Calculated properties

EuSi$_2$ (I4/mmm) by r2SCAN → net magnetic moment 2.27 μB per atom
Mg$_2$MnIn$_3$S$_8$ (C2/m) by r2SCAN → net magnetic moment 0.29 μB per atom
Na$_4$Zn$_2$FeCuF$_{12}$ (Cm) by optPBE-vdW → net magnetic moment 0.22 μB per atom
ZnCr$_2$Te$_4$ (Fd$\bar{3}$m) by r2SCAN → net magnetic moment 0.86 μB per atom
Sr$_2$IrRuFe$_2$Ge$_4$ (C222) by LDA → net magnetic moment 0.16 μB per atom
Zr$_2$VMnGe$_2$ (P$\bar{4}$m2) by r2SCAN → net magnetic moment 0.00 μB per atom
alpha-Co$_2$SiO$_4$ by r2SCAN+U (remark: in its own antiferromagnetic order) → net magnetic moment 0.00 μB per atom
KEuIrH6 (F-43m) by r2SCAN → net magnetic moment 0.78 μB per atom